Computed values

Crystal & Theory & RPA bulk modulus [GPa] \\
\hline
chalcopyrite silver aluminum ditelluride & the RPA on the bulk modulus (on r²SCAN's orbitals) & 49.6 \\